Within r2SCAN meta-GGA, rhombohedral B1 Ca1 Cl1 N2 Sr1 (space group R3m) is found to have a total magnetic moment of 0.00 μB per formula unit.
cubic Au1 In1 Sn1 (space group F-43m) was studied in r2SCAN meta-GGA, where its total magnetic moment per formula unit equals 0.00 μB.
Within r2SCAN meta-GGA, orthorhombic Ca1 Co2 Ge1 N1 (space group Cmcm) is found to have a net magnetic moment of 0.00 μB/formula unit.
BaMnO3 (space group P63mc) was studied in r2SCAN meta-GGA (remark: in its own antiferromagnetic order), where its net moment equals 0.00 μB/formula unit.
monoclinic Li4 N6 Si2 Sr3 (space group C2/m) was studied in r2SCAN+rVV10, where its magnetic moment equals 0.00 μB per formula unit.
Within r2SCAN+rVV10, tetragonal Cd16 Mg8 Mn1 Se32 Zn7 (space group I-4) (remark: the magnetic order is undecided) is found to have a total spin moment per formula unit of 5.00 μB.
hexagonal Ac1 Be2 Si2 Yb1 (space group P63/mmc) was studied in r2SCAN meta-GGA, where its total magnetic moment equals 0.8 μB per formula unit.
Within DFT (PBE), cubic Cd4 Ni3 Sn3 (space group Im-3m) is found to have a net magnetic moment of 0.00 μB/formula unit.
tetragonal Ca1 Sn2 Zn1 (space group P4/mmm) was studied in r2SCAN meta-GGA, where its total spin moment per formula unit equals 0.00 μB.
Within r2SCANh, monoclinic Mo8 O32 Sn1 Zr3 (space group C2) is found to have a magnetic moment of 0.00 μB/formula unit.
monoclinic I6 Pb1 Th1 (space group P21/m) was studied in r2SCAN+rVV10, where its magnetic moment per formula unit equals 0.00 μB.
Within r2SCAN+rVV10, tetragonal Al5 Co1 Cu1 Pt1 (space group P4mm) (remark: another spin order may be lower) is found to have a total magnetic moment per formula unit of 0.79 μB.
Within r2SCAN+U, orthorhombic Mn2 O5 Sr1 (space group Cmmm) is found to have a total magnetic moment of 0.00 μB per formula unit.
Within r2SCAN+rVV10, tetragonal As4 Cd1 Ge1 In2 (space group P-42m) is found to have a magnetic moment of 0.00 μB per formula unit.
Within DFT (PBE), trigonal Mn1 Sb2 W1 (space group P-3m1) (remark: another spin order may be lower) is found to have a magnetic moment per formula unit of 3.16 μB.
Within DFT (PBEsol), orthorhombic Cr5 Si1 (space group Cmmm) is found to have a total magnetic moment of 0.00 μB/formula unit.